Computed values

orthorhombic BaLaAuTe₂S (Cmcm) by r2SCAN+rVV10 -> energy above hull (E_hull) 52 meV per atom, cohesive energy of the solid 4.70 eV atom⁻¹, density 6.94 g/cm³, ΔEf with SOC -1.636 eV atom⁻¹
orthorhombic Na₂PbSnS₄ (Pmn2₁) by r2SCAN+rVV10 -> energy above hull (E_hull) 69 meV per atom, cohesive energy of the solid 3.53 eV atom⁻¹, density 3.92 g/cm³, ΔEf with SOC -0.860 eV atom⁻¹
monoclinic C₆H₁₂F₆N₂OSi (P2₁) by r2SCAN+rVV10 -> energy above hull (E_hull) 108 meV per atom, cohesive energy of the solid 4.56 eV atom⁻¹, density 1.84 g/cm³
Cu2HgCl4 (P-42m) by DFT-r2SCAN -> energy above hull (E_hull) 69 meV per atom, cohesive energy of the solid 2.56 eV atom⁻¹, density 4.62 g/cm³, ΔEf with SOC -0.640 eV atom⁻¹
rhombohedral K₃Na₃VCl₈ (R3̄m) by r2SCAN+U+rVV10 -> energy above hull (E_hull) 38 meV per atom, density 2.19 g/cm³
SrCaSe2 (P4/nmm) by r2SCAN+rVV10 -> energy above hull (E_hull) 20 meV per atom, cohesive energy of the solid 4.73 eV atom⁻¹, density 4.21 g/cm³
tetragonal La₂ZrN₂S₂ (I4/mmm) by DFT-r2SCAN -> energy above hull (E_hull) 29 meV per atom, cohesive energy of the solid 6.28 eV atom⁻¹, density 5.69 g/cm³
monoclinic CaBr₂·2H₂O (C2/m) by r2SCAN+rVV10 -> energy above hull (E_hull) 11 meV per atom, cohesive energy of the solid 3.75 eV atom⁻¹, density 2.66 g/cm³
monoclinic GaTa(PO₄)₂(SO₄) (Cc) by DFT-r2SCAN -> energy above hull (E_hull) 10 meV per atom, cohesive energy of the solid 5.48 eV atom⁻¹, density 3.88 g/cm³, ΔEf with SOC -2.268 eV atom⁻¹
Cs2CaYbBi2 (P-4m2) by r2SCAN+rVV10 -> energy above hull (E_hull) 1 meV per atom, cohesive energy of the solid 2.73 eV atom⁻¹, density 5.64 g/cm³, ΔEf with SOC -0.853 eV atom⁻¹
ZnF2 (P42/nmc) by DFT-r2SCAN -> energy above hull (E_hull) 64 meV per atom, cohesive energy of the solid 3.60 eV atom⁻¹, density 5.15 g/cm³ [observed: ZnF2 (P42/mnm): cohesive energy 244.8 kcal/mol; ZnF2 (tetragonal, P42/mnm): density 4.9 g/cm³]
Gd(NO3)3 (P21/c) by r2SCAN+rVV10 -> energy above hull (E_hull) 0.0 meV per atom, cohesive energy of the solid 4.48 eV atom⁻¹, density 3.50 g/cm³
triclinic C₁₅H₁₅Br₂NO₄ (P1̄) by r2SCAN+rVV10 -> energy above hull (E_hull) 241 meV per atom, cohesive energy of the solid 4.84 eV atom⁻¹, density 1.82 g/cm³
triclinic C₁₅H₆BrF₄N (P1̄) by r2SCAN+rVV10 -> energy above hull (E_hull) 368 meV per atom, cohesive energy of the solid 5.37 eV atom⁻¹, density 1.97 g/cm³
triclinic Tl₂Se₂O₅ (P1) by DFT-r2SCAN -> energy above hull (E_hull) 0.0 meV per atom, cohesive energy of the solid 3.47 eV atom⁻¹, density 5.85 g/cm³, ΔEf with SOC -0.825 eV atom⁻¹
trigonal KPbCeCl₆ (P3̄1c) by r2SCAN+U -> energy above hull (E_hull) 43 meV per atom, density 3.21 g/cm³
triclinic C₁₃H₁₅Cl₄N₃O₂Sn (P1̄) by r2SCAN+rVV10 -> energy above hull (E_hull) 200 meV per atom, cohesive energy of the solid 4.67 eV atom⁻¹, density 1.94 g/cm³, ΔEf with SOC -0.354 eV atom⁻¹
CoBe4Ga (F-43m) by DFT-r2SCAN -> energy above hull (E_hull) 0.0 meV per atom, cohesive energy of the solid 3.98 eV atom⁻¹, density 5.20 g/cm³
Li3USn2S6 (C2/m) by DFT-r2SCAN -> energy above hull (E_hull) 49 meV per atom, cohesive energy of the solid 4.05 eV atom⁻¹, density 4.41 g/cm³, ΔEf with SOC -1.186 eV atom⁻¹
triclinic ordered KSbSe₁.₅S₀.₅ (P1) by r2SCAN+rVV10 -> energy above hull (E_hull) 6 meV per atom, cohesive energy of the solid 3.15 eV atom⁻¹, density 3.91 g/cm³, ΔEf with SOC -0.817 eV atom⁻¹
SbO(SO4) (P-1) by DFT-r2SCAN -> energy above hull (E_hull) 64 meV per atom, cohesive energy of the solid 4.11 eV atom⁻¹, density 4.01 g/cm³, ΔEf with SOC -1.287 eV atom⁻¹